First-principles data

Within LDA, orthorhombic GaAlNb₂ [#22] (remark: doubtful: it includes the strain energy of another functional's geometry) is found to have an energy relative to the P2/c ordering of -11.20 meV/atom. A neutral Sr vacancy (12-fold site) in SrYO [P-1] (36-atom cell) was studied in PBEsol, where its density of states within about 0.4 eV of the Fermi energy equals 0.798 states/eV per atom. Within r²SCAN, Sr3MgZn3 [Cmcm] is found to have an elastic constant C44 of 8.0 GPa, an elastic constant C55 of 21.0 GPa and an elastic constant C66 of 16.9 GPa. Within Boltzmann equation in r²SCAN, rhombohedral Sc₂SiTe [#166] (remark: without scattering by electrons; metallic, and in good metals electrons carry most of the heat; the lattice part leaves out scattering by electrons, so may be too high) is found to have an electronic thermal conductivity at 300 K from the Wiedemann–Franz law (r2SCAN) of 34.00 W/(m·K), a ratio of maximum to minimum directional lattice thermal conductivity at 300 K from the Boltzmann transport equation with the r2SCAN functional of 1.03, a r2SCAN BTE phonon thermal conductivity κ_ph in the direction of poorest heat conduction at 300 K of 8.75 W/(m·K) and a directionally averaged lattice contribution to the thermal conductivity at 300 K (DFT, r2SCAN) of 8.94 W/(m·K). triclinic AlSb₃Nb₄O₁₆ [#1] was studied in PBEsol (remark: doubtful: the cell isn't fully relaxed), where its wavenumber of the lowest-lying optical phonon at the Brillouin zone centre (negative if imaginary) equals 57.71 cm⁻¹, its average ε_∞ equals 5.663 and its orientationally averaged refractive index in the long-wavelength limit equals 2.380. monoclinic Ho₂S₃ [#11] was studied in r²SCAN, where its bulk modulus B equals 74 GPa. Within r²SCAN, trigonal Zn₂CaN₂ [#164] (evaluated at temperature T = 600 K) is found to have a third- to second-order force ratio F_3/F_2 in percent at classical thermal displacements of 27, a four-phonon percentage of the total scattering rate of heat-carrying phonons of 13 and a percentage of lattice thermal conductivity from wave-like tunnelling of 8. tetragonal Ga₃Ir₄Ni [#139] was studied in r²SCAN, where its computed band gap E_g equals 0.00 eV. Within r²SCAN+rVV10 with HSE06 band edges, N at the O position (N_O) in tetragonal AgK₅O₂S [#123] (under the most favorable growth conditions for the defect) is found to have a ΔH_f (E_F = E_VBM + E_g/2) of 2.99 eV. tetragonal Al₅RhSr [#123] was studied in r²SCAN, where its DOS at E_F equals 0.29 per eV per atom. Within r²SCAN, tetragonal Pd₅Ru₄ [#139] is found to have a density ρ of 12.07 g/cm^3, a ⟨d_NN⟩ of 2.613 angstrom, a cell parameter a of 8.221 angstrom, a cell length c of 3.812 angstrom and a mean bond length between the Pd site and its 12 nearest neighbours of 2.751 angstrom. Within r²SCAN, Li2Ca4Si4O13 [P-1] is found to have a r²SCAN bandgap excluding SOC of 5.21 eV. monoclinic Ga₂ZnAs₂ [#6] was studied in r²SCAN+rVV10, where its cell volume per atom equals 20.9 Å³ per atom. monoclinic Zn₃Ir₂La₂ [#12] was studied in r²SCAN, where its DOS at E_F equals 0.49 per eV per atom. Within r²SCAN, Ruddlesden-Popper ZrBa₂O₄ is found to have a computed band gap E_g of 3.60 eV. Within r²SCAN, hexagonal NiSc₆Si₂ [#189] is found to have a DOS at E_F of 0.66 per eV per atom. hexagonal AlNiLa₃S₇ [#173] was studied in HSE06, where its computed band gap E_g equals 2.98 eV. rhombohedral CaBa₂Rb₆I₁₂ [#148] was studied in HSE06, where its computed band gap E_g equals 4.60 eV. Within r²SCAN, monoclinic Ti₂Zr₃Pb₅O₁₅ [#8] is found to have a shortest Ti–O bond length of 1.85 angstrom, a shortest Zr–O bond length of 2.00 angstrom and a shortest Pb–O bond length of 2.37 angstrom. Within r²SCAN, tetragonal CrAlBiO₆ [#102] is found to have a cell volume per atom of 10.6 Å³ per atom. Within r²SCAN, triclinic InAg₂AsS₄ [#1] is found to have an elastic constant C24 of 3.4 GPa, an elastic constant C25 of 6.9 GPa, an elastic constant C26 of 3.6 GPa, an elastic constant C34 of -0.4 GPa, an elastic constant C35 of 5.6 GPa and an elastic constant C36 of 2.0 GPa. TlHgRuCl6 [C2] was studied in r²SCAN+rVV10, where its hole effective density of states (Nv) at 300 K equals 2.9e+19 cm⁻³, its VB1–VB2 splitting in the spin channel of the VBM equals 0.03 eV and its energy distance to the opposite-spin VBM equals 0.34 eV. Within r²SCAN with HSE06 band edges, Co at the Al position (Co_Al) in orthorhombic AlCa₃P₃ [#62] is found to have a trap level E_t − E_v (2−/−) of 1.49 eV and a trap depth E_c − E_t (2−/−) of 0.07 eV. rhombohedral YRbO₂ [#166] (strained +1.12% in shear between [112̄0] and [11̄00]) was studied in PBEsol (remark: doubtful), where its harmonic average of the effective mass of holes over crystal directions equals 1.027 m₀.